DFT results

- NbZrS6 [Pm, No. 6], wavelength: 633, thickness: 10: r2SCAN minimum plasma energy over polarizations 0.31 eV, spectral width of the transparent region above the lowest plasmon frequency 0.45 eV, spectral reflectance at 633 nm 25 %, −Re(ε)/Im(ε) at a wavelength of 633 nm 0.00, L* 57, a* value 1
- Ti3Mn2LiO8 [C2/m, No. 12]: r2SCAN largest atomic magnetic moment 4.09 μ_B, magnetization 0.00 T, E(lowest non-FM order) − E(FM) -24 meV per magnetic atom
- Ti2CN [P-6m2]: PET-OMat-S (machine-learned potential) volume 11.7 Å³/atom
- Rb [Im-3m]: PBEsol room-temperature resistivity 14.0 μΩ cm; vs expt.: resistivity = 13.1 μΩ cm (bcc, 298 K)
- Cu3TeS3Br [R3m, No. 160]: r²SCAN+rVV10 shear modulus G 15 GPa, modulus of elasticity 41 GPa
- ZrSiTe [P4/nmm, No. 129]: PBEsol (remark: doubtful) density of states within about 0.2 eV of the Fermi energy 0.091 states/eV per atom
- LiHg3 [Pm-3m]: r2SCAN density ρ 11.61 g cm⁻³, energy relative to competing phases 27 meV/atom, atomisation energy per atom 0.93 eV/atom, N(E_F) 0.33 per eV per atom
- Au2LiPS4 [I222, No. 23]: r²SCAN+D4 magnetic moment 0.00 μB/atom